- Bi2 Li1 Na3 O6 (space group C2/m): r²SCAN Bi–O nearest-neighbor distance 2.24 angstrom, Li–O nearest-neighbor distance 2.33 angstrom, Na–O nearest-neighbor distance 2.40 angstrom
- Ag1 Cl1 O4 Pb4 (space group P4/n): r²SCAN+rVV10 Pb–O nearest-neighbor distance 2.22 angstrom, Ag–O nearest-neighbor distance 2.46 angstrom, Ag–Cl nearest-neighbor distance 2.54 angstrom
- Ba1 Mg1 Se3 Sr1 (space group Pnma): r²SCAN+rVV10 Mg–Se nearest-neighbor distance 2.54 angstrom, Sr–Se nearest-neighbor distance 3.07 angstrom, Ba–Se nearest-neighbor distance 3.28 angstrom
- As1 Be1 Li1 O4 (space group I-4): r²SCAN Be–O nearest-neighbor distance 1.62 angstrom, As–O nearest-neighbor distance 1.69 angstrom, Li–O nearest-neighbor distance 2.03 angstrom
- O9 Sr3 Ti1 V2 (space group C2): r²SCAN+U V–O nearest-neighbor distance 1.84 angstrom, Ti–O nearest-neighbor distance 1.90 angstrom, Sr–O nearest-neighbor distance 2.69 angstrom
- La1 P3 Zn3 (space group Pnma): r²SCAN Zn–P nearest-neighbor distance 2.37 angstrom, La–P nearest-neighbor distance 2.99 angstrom
- As2 La4 Se1 Sn1 (space group P2/m): r²SCAN+rVV10 La–As nearest-neighbor distance 3.07 angstrom, La–Se nearest-neighbor distance 3.15 angstrom, La–Sn nearest-neighbor distance 3.18 angstrom
- Ir1 Mg1 Pd1 Zn1 (space group Pmmm): r²SCAN Ir–Zn nearest-neighbor distance 2.63 angstrom, Mg–Pd nearest-neighbor distance 2.63 angstrom
- C16H12Mn3N2O16 (space group P-1): r²SCAN+rVV10 H–O nearest-neighbor distance 0.98 angstrom, H–C nearest-neighbor distance 1.08 angstrom, C–O nearest-neighbor distance 1.25 angstrom, N–C nearest-neighbor distance 1.33 angstrom, shortest C–C distance 1.39 angstrom, Mn–O nearest-neighbor distance 2.10 angstrom
- La5U2S12 (space group C2/m): r²SCAN+rVV10 U–S nearest-neighbor distance 2.59 angstrom, La–S nearest-neighbor distance 2.81 angstrom
- Zr2VSi2 (space group P4/mbm): r²SCAN shortest Si–Si distance 2.43 angstrom, V–Si nearest-neighbor distance 2.63 angstrom, Zr–Si nearest-neighbor distance 2.67 angstrom
- Ca2 Ga1 N1 Sn1 (space group P21/m): r²SCAN Ga–N nearest-neighbor distance 1.87 angstrom, Ca–N nearest-neighbor distance 2.31 angstrom, Ga–Sn nearest-neighbor distance 2.57 angstrom
- Sr3In4Sn4 (space group Immm): r²SCAN In–Sn nearest-neighbor distance 2.98 angstrom, Sr–Sn nearest-neighbor distance 3.50 angstrom
- Au2 Cu1 K1 S2 (space group C2/m): r²SCAN+rVV10 Cu–S nearest-neighbor distance 2.17 angstrom, Au–S nearest-neighbor distance 2.35 angstrom, K–S nearest-neighbor distance 3.25 angstrom
- hafnium dichloride (space group P21/m): r²SCAN+rVV10 Hf–Cl nearest-neighbor distance 2.59 angstrom
- Cd1 Cl6 Ge1 Mg1 (space group P42nm): r²SCAN+rVV10 Mg–Cl nearest-neighbor distance 2.50 angstrom, Cd–Cl nearest-neighbor distance 2.61 angstrom, Ge–Cl nearest-neighbor distance 2.63 angstrom
- Ag1 Al1 F6 Sr1 (space group P-31c): r²SCAN Al–F nearest-neighbor distance 1.81 angstrom, Sr–F nearest-neighbor distance 2.46 angstrom, Ag–F nearest-neighbor distance 2.47 angstrom
- As1 Br1 S1 (space group P21/c): r²SCAN+rVV10 As–S nearest-neighbor distance 2.28 angstrom, As–Br nearest-neighbor distance 2.45 angstrom
- Ce3 Rb3 S8 Ti1 (space group R-3m): r²SCAN+rVV10 Ti–S nearest-neighbor distance 2.52 angstrom, Ce–S nearest-neighbor distance 2.82 angstrom, Rb–S nearest-neighbor distance 3.29 angstrom
- rubidium guanidinate (space group Pnma): r²SCAN+rVV10 N–H nearest-neighbor distance 1.02 angstrom, C–N nearest-neighbor distance 1.34 angstrom, Rb–N nearest-neighbor distance 3.01 angstrom
- Ce1 Cs1 Nb2 O7 (space group P4/mmm): r²SCAN+U Nb–O nearest-neighbor distance 1.77 angstrom, Ce–O nearest-neighbor distance 2.67 angstrom, Cs–O nearest-neighbor distance 3.21 angstrom
- Au1 Fe2 Ni1 (space group P4/mmm): r²SCAN shortest Fe–Fe distance 2.60 angstrom, Ni–Au nearest-neighbor distance 2.60 angstrom
- Al17 Mo4 (space group C2/c): r²SCAN shortest Al–Al distance 2.58 angstrom, Mo–Al nearest-neighbor distance 2.62 angstrom
- Ag1 As1 Ba2 (space group R-3m): r²SCAN+rVV10 Ba–As nearest-neighbor distance 3.25 angstrom, Ba–Ag nearest-neighbor distance 3.55 angstrom
- Y6Al2N (space group Fm-3m): r²SCAN Y–N nearest-neighbor distance 2.35 angstrom, Y–Al nearest-neighbor distance 3.40 angstrom
- CmIr2P2 (space group P4/nmm): r²SCAN Ir–P nearest-neighbor distance 2.34 angstrom, shortest Cm–P bond length 3.10 angstrom
- Cl3 In1 Mg1 (space group Pnma): r²SCAN+rVV10 Mg–Cl nearest-neighbor distance 2.43 angstrom, In–Cl nearest-neighbor distance 3.05 angstrom
- monoclinic Mg4Zn7: r²SCAN shortest Zn–Zn distance 2.47 angstrom, shortest Mg–Mg distance 2.78 angstrom, Mg–Zn nearest-neighbor distance 2.83 angstrom
- Cl6 Li1 Pu1 Sc1 (space group P-31c): r²SCAN+rVV10 Sc–Cl nearest-neighbor distance 2.51 angstrom, Li–Cl nearest-neighbor distance 2.54 angstrom, Pu–Cl nearest-neighbor distance 2.83 angstrom
- Cd2 Mg1 O8 P2 (space group P-1): r²SCAN P–O nearest-neighbor distance 1.53 angstrom, Mg–O nearest-neighbor distance 1.98 angstrom, Cd–O nearest-neighbor distance 2.24 angstrom
- Ag1 Ba1 Sn1 (space group P63/mmc): r²SCAN Ag–Sn nearest-neighbor distance 2.76 angstrom, Ba–Ag nearest-neighbor distance 3.72 angstrom
- K3Hg2PtO6 (space group C2/m): r²SCAN Pt–O nearest-neighbor distance 2.00 angstrom, Hg–O nearest-neighbor distance 2.34 angstrom, K–O nearest-neighbor distance 2.62 angstrom